Computed values

1. RbPtBi (C2/m): r2SCAN+rVV10 calculated energy band gap 0.0 eV
2. Gd3Lu13O24 (C2): HSE06 calculated energy band gap 5.2 eV
3. Ti2TaSb (P4/mmm): MS-PBEl calculated energy band gap 0.0 eV
4. ScInTe3 (Cmc21): r2SCAN+rVV10 calculated energy band gap 0.8 eV